Simulation summary

According to r²SCAN+SOC, Mn2Ge (P63/mmc) has a magneto-crystalline anisotropy energy E_MCA of 0.10 meV per magnetic atom.

At the r²SCAN+SOC level, V2RhAu (P4/mmm, No. 123) shows a magneto-crystalline anisotropy energy E_MCA of -0.21 meV per magnetic atom.